Computed values

crystal, symmetry, theory, result
hcp osmium, -, r2SCAN meta-GGA, formation energy 0.00 eV/atom
AlO₈ScTa₂, P1, DFT (PBEsol), energy of mixing from ScTaO4 and AlTaO4 in the P21 structure -5.583 meV/atom